Computed values

- ordered Ge₀.₅Si₀.₅O₂ (space group Immm): GGA-PBEsol unit cell volume (48 atoms) 418.1 Å³
- NiFeAl2S5 (space group Pnma): r²SCAN+rVV10 unit cell volume 664.6 Å³, number of formula units Z 4
- Hf₆MnZn₅ (space group Immm): SevenNet-0 (machine-learned potential) unit cell volume 425.3 Å³, number of atoms in the cell 24
- ordered AlTe₀.₅Se₀.₂₅S₀.₂₅ (space group Pm): PET-OMat-S (machine-learned potential) unit cell volume 233.4 Å³, number of atoms in the cell 8, volume per atom 29.17 Å³
- V2Mo2Fe2Si5 (space group Ibam): GGA-PBEsol unit cell volume (44 atoms) 543.8 Å³
- TaZn2 (space group Fd-3m): GGA-PBE unit cell volume 357.6 Å³, number of atoms in the cell 24
- BaCu₃Si₂ (space group C2/m): r²SCAN unit cell volume (Z = 4) 454.1 Å³
- YbPtPb₂ (space group P4/mmm): rVV10+SOC unit cell volume 98.36 Å³, number of atoms in the cell 4, volume per atom 24.59 Å³
- CsGdO₂ (space group P6₃/mmc): HSE06 unit cell volume 152.7 Å³, number of atoms in the cell 8
- BaSrHf₂O₆ (space group Fm3̄m): PET-MAD-S 1.6 (machine-learned potential) unit cell volume 570.4 Å³, number of formula units Z 4
- Hg₂ZnSeTe₂ (space group Cm): PET-OMat-S+D3(BJ) (machine-learned potential) unit cell volume 368.8 Å³, number of atoms in the cell 12
- YBaCuFeO₅ (space group P4mm): GGA-PBEsol unit cell volume 112.2 Å³, number of formula units Z 1
- B20 cobalt monosilicide: r²SCAN unit cell volume 84.00 Å³, number of formula units Z 4, volume per atom 10.50 Å³
- FePd5Al2 (space group Pbam): r²SCAN unit cell volume 228.3 Å³, number of atoms in the cell 16
- CoB (space group Pnma): PET-OMat-S (machine-learned potential) unit cell volume 62.15 Å³, number of atoms in the cell 8
- In5P3Sb2 (space group I-4m2): GGA-PBE unit cell volume (20 atoms) 613.1 Å³